DFT results

Compound; Symmetry; Method; Result
Ca6LaTe8; Fm-3m; r²SCAN+rVV10; "formation energy relative to the convex hull 103 meV atom⁻¹; crystal binding energy relative to isolated atoms 4.27 eV per atom; DOS at the Fermi level 0.51 per eV per atom; Sommerfeld constant without mass enhancement 18.0 mJ/(mol K²); ρ 4.57 g cm⁻³; formation energy with SOC -1.767 eV per atom"
YAu2Al; R-3m; r²SCAN; "formation energy relative to the convex hull 71 meV atom⁻¹; crystal binding energy relative to isolated atoms 4.40 eV per atom; DOS at the Fermi level 0.44 per eV per atom; Sommerfeld constant without mass enhancement 4.12 mJ/(mol K²); ρ 10.46 g cm⁻³; formation energy with SOC -0.794 eV per atom"
A15 Zr3Sn; Pm-3n; r²SCAN; "vibrational contribution to the entropy at 50 K 18.8 J/(mol K); vibrational contribution to the entropy at 100 K 59.2 J/(mol K); vibrational contribution to the entropy at 200 K 118.4 J/(mol K); vibrational contribution to the entropy at 298 K 156.4 J/(mol K); vibrational contribution to the entropy at 600 K 224.8 J/(mol K); vibrational contribution to the entropy at 1000 K 275.6 J/(mol K)"
rhombohedral Y8P3NSe4; R-3m; r²SCAN; "formation energy relative to the convex hull 58 meV atom⁻¹; crystal binding energy relative to isolated atoms 5.61 eV per atom; DOS at the Fermi level 0.31 per eV per atom; Sommerfeld constant without mass enhancement 11.7 mJ/(mol K²); ρ 5.26 g cm⁻³"